Task: estimate the r2SCAN+rVV10 result for Ge₅As₂Te in C2/m.
Answer: gravimetric O₂ uptake in the first step 10.0 %

Q: What does r²SCAN give for PtAsP in P2₁3?
A: The gravimetric O₂ uptake in the first step is 10.6 %.